Simulation summary

When Pd5GaTe (P4/mmm, no. 123) is calculated with DFT-r2SCAN, the principal component of the electric field gradient at the gallium site is -1.50 ×10²¹ V/m², the η_Q(Ga) is 0.00, the abs(C_Q) for Ga is 6.20 MHz, the highest nuclear quadrupole resonance frequency of gallium is 3.10 MHz, the principal component of the electric field gradient at the tellurium site is 5.12 ×10²¹ V/m² and the η_Q(Te) is 0.00.